Within DFT-r2SCAN, PtNi6Ge in #225 is found to have a net moment per formula unit of 3.66 μB.
Within DFT-r2SCAN, MnRuLa2O6 in #225 (remark: another spin order may be lower) is found to have a total spin moment of 4.60 μB per formula unit.
Hf2ZrMoO8 in Amm2 was studied in HSE06@PBE (remark: another spin order may be lower), where its total magnetic moment per formula unit equals 2.00 μB.
SnGa2Ta5 in #69 was studied in DFT-r2SCAN, where its magnetic moment equals 0.00 μB per formula unit.
Within DFT-PBEsol, Ta3NbCo8 in Imm2 (remark: another spin order may be lower) is found to have a magnetic moment of 0.68 μB per formula unit.
Tc2LaNaO6 in #155 was studied in DFT-r2SCAN, where its total magnetic moment equals 0.00 μB/formula unit.
ZnInS2 in P-3m1 was studied in r2SCAN+rVV10, where its total spin moment equals 0.00 μB/formula unit.
Within r2SCAN+U, VBrCl2 in P-1 is found to have a net magnetic moment of 0.00 μB/formula unit.
Sc15Pb8Rb23O30 in #2 was studied in r2SCAN+rVV10, where its net magnetic moment equals 0.00 μB per formula unit.
VAgK2Cl6 in #12 was studied in r2SCAN+rVV10 (remark: the magnetic order is undecided), where its magnetic moment per formula unit equals 2.0 μB.
ScAgP2Se6 in #163 was studied in r2SCAN+rVV10, where its total magnetic moment per formula unit equals 0.00 μB.
WCr3 in Fm-3m was studied in DFT-r2SCAN, where its total spin moment equals 0.06 μB per formula unit.
Within DFT-r2SCAN, Pd3Ca4 in #191 is found to have a total magnetic moment per formula unit of 0.00 μB.
Within DFT-r2SCAN, NaNbSi2O6 in C2/c is found to have a total magnetic moment of 0.00 μB/formula unit.
LiNiScS3 in P6322 was studied in r2SCAN+rVV10, where its magnetic moment equals 0.00 μB per formula unit.
Within DFT-PBEsol, Y8As4S3 in C2/m is found to have a magnetic moment of 0.00 μB per formula unit.
CdNi2Br6 in P-31m was studied in DFT (LDA) (remark: another spin order may be lower), where its magnetic moment per formula unit equals 4.00 μB.
MnTeS2 in #166 was studied in PBEsol+SOC (remark: another spin order may be lower), where its magnetic moment per formula unit equals 2.03 μB.
LiCeCuCl6 in P-1 was studied in DFT-r2SCAN, where its magnetic moment equals 0.00 μB per formula unit.
Al2Ni2PtCo in #99 was studied in DFT-HSE06 (remark: another spin order may be lower), where its total spin moment equals 2.08 μB/formula unit.
SnPtSb in #10 was studied in DFT-PBEsol, where its total spin moment equals 0.00 μB per formula unit.
Within DFT-r2SCAN, GdNbO3 in P21 is found to have a total magnetic moment of 0.00 μB per formula unit.
Within MS-B86bl, MnAsSiO in #51 (remark: not the ground state) is found to have a net moment of 3.32 μB/formula unit.
Within DFT-r2SCAN, Pt2Rh5 in #166 is found to have a net moment per formula unit of 0.00 μB.
Within DFT-HSE06, BiMn2Cl in #187 is found to have a net magnetic moment per formula unit of 0.00 μB.
Within r2SCAN+U, Ba2CeNbO6 in C2/m is found to have a magnetic moment of 1.0 μB/formula unit.
Within r2SCAN+rVV10, 3R-NbS2 in #160 is found to have a magnetic moment of 0.00 μB per formula unit.
Au5Ti in #65 was studied in PBEsol+SOC (remark: another spin order may be lower), where its net magnetic moment per formula unit equals 0.66 μB.
YPtNbO6 in Pna21 was studied in DFT-r2SCAN, where its magnetic moment per formula unit equals 0.00 μB.
KNaFeSi4O10 in P-1 was studied in r2SCAN+U (remark: the magnetic order is undecided), where its magnetic moment equals 4.00 μB per formula unit.
MnFe2Co in Imma was studied in DFT-PBE (remark: another spin order may be lower), where its magnetic moment per formula unit equals 8.01 μB.
Within DFT-r2SCAN, Sc6As5Se in #12 is found to have a total spin moment per formula unit of 0.00 μB.